DFT results

crystal; symmetry; theory; result
lanthanum dialuminide; I41/amd, #141; r2SCAN; "cell volume V 925.6 Å³; number of atoms in the cell 36; volume per atom 25.71 Å³"
CuInW2O8; C2/c; PBEsol; cell volume V (Z = 4) 552.7 Å³
Cu2HgGeS2Te2; C2; r2SCAN; "cell volume V 383.9 Å³; number of formula units Z 2; volume per atom 23.99 Å³"
CHf2N5Zr4; P3m1, #156; SevenNet-0 (machine-learned potential); "cell volume V (12 atoms) 146.9 Å³; volume per atom 12.24 Å³"
S8TaW3; P-6m2, #187; optB88-vdW; cell volume V (Z = 1) 225.3 Å³
ordered Sn0.75Ge0.25C; P-43m, #215; MACE-MPA-0 (machine-learned potential); cell volume V (8 atoms) 119.1 Å³
BiPtTi6; Pm-3, #200; r2SCAN; "cell volume V 136.6 Å³; number of atoms in the cell 8"
InBN2; P-4m2; PBEsol; cell volume V (4 atoms) 39.49 Å³
CsN2Ta; I-42d, #122; r²SCAN+rVV10; "cell volume V (Z = 4) 334.6 Å³; volume per atom 20.91 Å³"
Al2C35OSi34; Amm2, #38; r2SCAN; "cell volume V 1496 Å³; number of formula units Z 2"
zincblende magnesium selenide; F-43m, #216; r²SCAN+D3(BJ); cell volume V (Z = 4) 206.9 Å³
cubic pyrochlore calcium pyrotantalate; -; vdW-DF2; "cell volume V 1209 Å³; number of formula units Z 8"
V3WCr; C2/m; r2SCAN; "cell volume V 267.1 Å³; number of atoms in the cell 20"
spinel S4Sc2Zn; -; r2SCAN; cell volume V (56 atoms) 1155 Å³
As2O8RbTa; P-3m1, #164; HSE06; "cell volume V 221.3 Å³; number of formula units Z 1; volume per atom 18.44 Å³"
AlGa6Sb7; R3m, #160; PET-OMat-S (machine-learned potential); cell volume V (hexagonal axes, 42 atoms) 1262 Å³